First-principles data

According to rVV10, C<sub>5</sub>H<sub>3</sub>Cl<sub>2</sub>HgI<sub>2</sub>As (C2/c) has a conventional cell volume (112 atoms) of 2366 Å³.
According to N12, AgCdCuS<sub>2</sub>SiTe<sub>2</sub> (C2) has a conventional cell volume of 391.5 Å³ and a number of atoms in the cell of 16.